r²SCAN run on CaNd3Te4 [R-3m] finished: minimum principal-axis plasma energy ħω_p,min = 2.27 eV, middle principal plasma frequency normalised by the highest = 1, α_sol (flat surface) = 49 %, visible light transmission (VLT) at 200 nm film thickness = 12 %, quasi-static Q_LSPR (−ε1/ε2) at 555 nm = 0.00, reflectance at 555 nm = 7 %